Simulation summary

When a-Si$_6$Se$_{94}$ is calculated with r2SCAN with HSE06's shift (remark: a learned potential made the glass), the index of refraction (n) for 1550 nm light is 2.575. When tetragonal CsCd$_2$GaSe$_4$ (space group I-42m, no. 121) is calculated with PET-OMAD-S (machine-learned potential), the formation enthalpy is -0.6 eV per atom. We ran HSE on monoclinic Cs$_2$PbCoBr$_6$ (space group C2/m, no. 12) and found that its largest unsigned sphere-projected magnetic moment among cobalt sites is 2.70 Bohr magnetons. We ran r2SCAN+rVV10 shifted to the HSE06 gap on triclinic C$_{13}$H$_{10}$BrF$_3$N$_2$O$_2$ (space group P-1, no. 2) and found that its 589 nm refractive index along an indicatrix axis inclined at 35° to b is 1.51, its refractive index at 589 nm at 48° to the c axis is 1.85 and its refractive index at 589 nm in a direction 42° from the a axis is 2.14. When Mg2CdHgZnS5 (space group Cm) is calculated with PBE0+SOC, the enthalpy of mixing ΔH$_{mix}$ from the Cm end members Mg$_2$Hg$_2$ZnS$_5$ and Mg$_2$Cd$_2$ZnS$_5$ is 0.204 meV per atom. We ran HSE on tetragonal AgPdAu$_6$ (space group I4/mmm, no. 139) and found that its frequency of the lowest Γ-point optical mode (negative values denote imaginary frequencies) is 58.80 1/cm. We ran r2SCAN+U on trigonal Zn$_2$Mn$_2$Nb$_2$O$_9$ (space group P-3c1, no. 165) (for T = 300 K) and found that its median mean free path of heat-carrying phonons is 7.4 nm, its median phonon group velocity (heat-carrying modes) is 2.7 km s⁻¹ and its τ$_{median}$ of heat-conducting phonons is 2.5 ps. When triclinic AlW$_3$O$_8$ (space group P-1, no. 2) is calculated with HSE, the calculated lowest direct bandgap is 0.93 eV. When the (130) surface of Au2Ga (space group Cmc21) is calculated with r²SCAN, the work function Φ is 4.6 eV. When triclinic CuAu$_2$PS$_4$ (space group P1, no. 1) is calculated with r²SCAN, the Bader partial charge averaged over Cu sites is 0.58 e, the Bader partial charge averaged over Au sites is 0.17 e, the Bader partial charge averaged over P sites is 1.24 e and the Bader partial charge averaged over S sites is -0.54 e. We ran r2SCAN+rVV10 on trigonal YMgInCl$_6$ (space group P-31c, no. 163) and found that its energy offset between the first and second valence bands is 0.45 eV. We ran r²SCAN on the (011) surface of alpha-Cu3V2O8 (space group P-1) (ending in Cu over O, from the bulk band edges) and found that its surface electron affinity (EA) is 5.5 eV. When rhombohedral Cs$_3$KBa$_3$Zn$_4$Sn$_4$Te$_{17}$ (space group R3m, no. 160) is calculated with HSE, the calculated band-gap energy is 1.1 eV. We ran r2SCAN+rVV10 with HSE06 band edges on the rock-salt magnesium oxide (100)/tetragonal AlInAs$_2$ (100) [zincblende (110)] interface, coincidence cell 2 and found that its valence-band edge of MgO above that of AlInAs$_2$ is -2.62 eV and its conduction-band edge of MgO above that of AlInAs$_2$ is 2.67 eV. When the (011) surface of ScGa2 (space group Imma) (ending in ScGa over Ga) is calculated with r²SCAN, the directionally averaged tensile surface stress is 0.8 N/m. When electrons as charge carriers in monoclinic BeAlSiO$_4$(OH) (space group P2$_1$/c, no. 14) is calculated with HSE06 + spin-orbit coupling, the peak relaxation-time-normalized power factor at 300 K is 2.8 ×10¹⁰ W/(m K² s), the peak relaxation-time-normalized power factor at 600 K is 8.2 ×10¹⁰ W/(m K² s) and the peak relaxation-time-normalized power factor at 900 K is 15 ×10¹⁰ W/(m K² s). We ran r2SCAN+U+rVV10 on monoclinic Cs$_2$VBr$_4$F$_2$ (space group C2/m, no. 12) and found that its maximum sphere-projected spin moment is 0.76 Bohr magnetons. When tetragonal Sr$_2$Pd$_4$ZnIn$_3$ (space group P-4m2, no. 115) is calculated with r²SCAN, the number of electrons in occupied 5p states per In atom is 2.3 and the In 5p-band center vs. E$_F$ (occupied states) is -2.39 eV. We ran r2SCAN+rVV10 on a cubic calcium (100)/tetragonal strontium hydride bromide (001) stack and found that its minimum distance across the interface d$_{min}$ is 3.06 Å and its interfacial dipole energy is 0.33 eV. When RbAg3ZrS4 (space group P-43m) is calculated with r2SCAN+rVV10, the formation energy relative to the convex hull is 93 meV per atom, the cohesive energy is 4.05 eV per atom and the crystal density is 4.17 g/cm3. When Hf2NiSi3 (space group Fmmm) is calculated with r²SCAN, the ε″ (interband, 3 eV) is 19 and the ε″ (interband, 5 eV) is 13. We ran r²SCAN on orthorhombic ScAlB$_4$ (space group Cmmm, no. 65) and found that its DOS at the Fermi level is 0.14 per eV per atom. When tetragonal YPt$_9$Sn$_2$ (space group P4/mmm, no. 123) is calculated with r²SCAN, the intraband plasma frequency is 2.91 eV, the root-mean-square Fermi velocity is 3.40 ×10⁵ m/s, the electrical resistivity times electron MFP is 21.5 ×10⁻¹⁶ Ω m², the minimum plasma energy ħω_p is 2.73 eV, the maximum plasma frequency is 2.99 eV and the resistivity–mean free path product along the best axis is 20.3 ×10⁻¹⁶ Ω m². We ran HSE06 + spin-orbit coupling on electrons as charge carriers in orthorhombic Na$_2$MgAlF$_7$ (space group Imma, no. 74) and found that its peak relaxation-time-normalized power factor at 300 K is 3.2 ×10¹⁰ W/(m K² s), its peak relaxation-time-normalized power factor at 600 K is 8.9 ×10¹⁰ W/(m K² s) and its peak relaxation-time-normalized power factor at 900 K is 16 ×10¹⁰ W/(m K² s). We ran r²SCAN on cubic Sr$_2$AlRuO$_6$ (space group Fm-3m, no. 225) (bands: r2scan) and found that its frontier d-band width W is 1.35 eV, its largest hopping integral in the frontier d bands is 0.152 eV, its effective lattice dimensionality set by the strong intersite hopping amplitudes is 3 and its energy spread of the frontier d-orbital levels is 0.00 eV. When orthorhombic SrCuZn$_2$Al (space group Imm2, no. 44) is calculated with r²SCAN, the L* is 87, the a* is -2, the CIE b* is 6 and the C*$_{ab}$ is 6. We ran r²SCAN on hexagonal LaPt$_3$Ge$_2$ (space group P6$_3$/mmc, no. 194) and found that its formation enthalpy is -0.8 eV per atom. We ran r²SCAN on tetragonal CeCdPa$_2$O$_8$ (space group I-4m2, no. 119) and found that its formation enthalpy is -3.4 eV per atom. When Ti3SbN (space group C2/m) is calculated with r²SCAN, the cell volume per atom is 15 Å³/atom. When V6CoNi (space group Pm-3) is calculated with r²SCAN, the DOS at the Fermi level is 0.98 per eV per atom. We ran r²SCAN on orthorhombic Pd$_8$Bi$_4$Se (space group Pmm2, no. 25) and found that its number of electrons in occupied 4p states per Se atom is 4.4 and its Se 4p-band center vs. E$_F$ (occupied states) is -4.10 eV. When monoclinic Ca$_2$Rh$_2$Sn (space group C2/c, no. 15) is calculated with r²SCAN, the 11 component of the elastic stiffness tensor in Voigt notation is 133 GPa, the 12 component of the elastic stiffness tensor in Voigt notation is 50.1 GPa, the 13 component of the elastic stiffness tensor in Voigt notation is 70.6 GPa, the 22 component of the elastic stiffness tensor in Voigt notation is 95.1 GPa, the 23 component of the elastic stiffness tensor in Voigt notation is 52.4 GPa and the 33 component of the elastic stiffness tensor in Voigt notation is 128 GPa.